post-perovskite ZnGeO3 by DFT (r2SCAN) → volume of the unit cell (20 atoms) 186.6 Å³
Ni4Ag5Cu (P4/mmm, tetragonal) by MACE-MPA-0 (machine-learned potential) → volume of the unit cell 145.4 Å³, number of atoms in the cell 10
Li2BiSbSe2S2 (R-3m, rhombohedral) by optB88-vdW → volume of the unit cell (hexagonal axes) 539.5 Å³, number of atoms in the cell 24
Ti3Ru4Ir (R-3m, rhombohedral) by DFT (PBEsol) → volume of the unit cell (hexagonal axes) 338.0 Å³, number of formula units Z 3
C22H18B2 (P2_1/c, monoclinic) by rVV10 → volume of the unit cell (84 atoms) 757.3 Å³, volume per atom 9.015 Å³
cotunnite-type BaBr2 by MS2 → volume of the unit cell (12 atoms) 412.0 Å³
ZnY2SnN4 (I-42m, tetragonal) by vdW-DF → volume of the unit cell 272.2 Å³, number of formula units Z 2
LiFeSn2O6 (R3, rhombohedral) by MACE-MPA-0 (machine-learned potential) (remark: not the ground state) → volume of the unit cell (hexagonal axes) 347.6 Å³, number of formula units Z 3, volume per atom 11.59 Å³
RbCdBiBr6 (P312, trigonal) by hybrid DFT (HSE06) → volume of the unit cell 357.4 Å³, number of formula units Z 1
Ni3Au3Sn2 (Pmm2) by DFT (PBEsol) → volume of the unit cell 124.9 Å³, number of formula units Z 1
SrCa5 (C2/m, monoclinic) by PET-OMat-S (machine-learned potential) → volume of the unit cell (12 atoms) 528.8 Å³, volume per atom 44.07 Å³
CsAgBr2 (P4/nmm, tetragonal) by MS-B86bl → volume of the unit cell (Z = 2) 313.9 Å³, volume per atom 39.23 Å³
NbVMo2Pt8 (Fmmm, orthorhombic) by PET-OMat-S (machine-learned potential) → volume of the unit cell (48 atoms) 738.8 Å³
B1 NbC by AM05 → volume of the unit cell (8 atoms) 88.16 Å³
Hf3TaC4 (Pm-3m, cubic) by DFT (PBE) → volume of the unit cell 97.68 Å³, number of formula units Z 1
CsMnAu5Zn2 (P1, triclinic) by DFT (r2SCAN) → volume of the unit cell 204.9 Å³, number of formula units Z 1
BaCd2P2 (I4/mmm, tetragonal) by r2SCAN+rVV10 → volume of the unit cell 244.9 Å³, number of atoms in the cell 10
MgCu2-type CaAl2 by HSEsol → volume of the unit cell (24 atoms) 504.7 Å³
Sr4Ag2O5 (C2/m, monoclinic) by hybrid DFT (HSE06) → volume of the unit cell 388.1 Å³, number of formula units Z 2, volume per atom 17.64 Å³
Mn2WF7 (P-1) by r2SCAN+U → volume of the unit cell (Z = 1) 132.8 Å³
ordered PbZr0.5Ti0.5O3 (R3m, rhombohedral) by BLYP → volume of the unit cell (hexagonal axes) 434.0 Å³, number of atoms in the cell 30, volume per atom 14.47 Å³
10H-SiC (P3m1) by DFT-LDA → volume of the unit cell (20 atoms) 201.5 Å³
CsCaAs (P4/nmm) by DFT (r2SCAN) → volume of the unit cell (Z = 2) 222.7 Å³, volume per atom 37.12 Å³
TlCl (Pm-3m) by B3LYP → volume of the unit cell 62.84 Å³, number of formula units Z 1, volume per atom 31.42 Å³